Calculations on Ga2GeSe [I-42d, tetragonal] with r²SCAN yield a unit-cell volume of 380.1 Å³, a number of atoms in the cell of 16 and a volume per atom of 23.75 Å³.